{"compound": "Cs3KAu2H6", "space_group": "P-3m1", "method": "r2SCAN+rVV10", "electron effective mass [m_e]": 1.60}
{"compound": "RbBaCl3", "space_group": "R3c", "method": "r2SCAN+rVV10", "electron effective mass [m_e]": 0.49}
{"compound": "C12H24CuN10O8", "space_group": "P-1", "method": "r2SCAN+rVV10", "electron effective mass [m_e]": 38.00}
{"compound": "CoTi(SO4)3", "space_group": "Cc", "method": "r2SCAN+U", "electron effective mass [m_e]": 5.50}
{"compound": "Ge2InGaBi2Se2", "space_group": "P3m1", "system": "1 + 1 superlattice", "method": "TM", "remark": "doubtful", "electron effective mass [m_e]": 0.56}
{"compound": "AgCrTiS4", "space_group": "I212121", "method": "DFT (r2SCAN)", "electron effective mass [m_e]": 0.55}